* CuMnCrO₄ [Imma, No. 74]: r²SCAN E_f -1.9 eV atom⁻¹
* Nb₂Si [I4/mcm, No. 140]: r²SCAN (remark: metallic, and in good metals electrons carry most of the heat) Wiedemann–Franz estimate of κ_e at room temperature 17 W/m-K, Pugh ratio (K/G) 1.86, longitudinal wave speed c_L 6.88 km s⁻¹, transverse speed of sound 3.85 km s⁻¹, Debye velocity 4.28 km s⁻¹, Debye temperature 503 K, theoretical minimum κ_L 1.3 W/m-K